Formula	Space group	System	Method	Volume [Å³/atom]
Sc2AsSe	C2/m	-	HSE	20.2
NaHgPbSb	F-43m	-	LDA	26.1
Ti3W	Cmcm	-	PET-OMat-S (machine-learned potential)	16.6
Cs2SiH6	Fm-3m	-2% uniaxial strain along [001]	GAM	18.1
Sc4CuAgGa6	Fmm2	-	MACE-MPA-0 (machine-learned potential)	17.8
Cu2CoF6	Cc	-	r2SCAN+U	11.8
In3AsS2	Immm	-	r²SCAN	22.5
Rb3K3MgI8	R-3m	-	r2SCAN+rVV10	47.0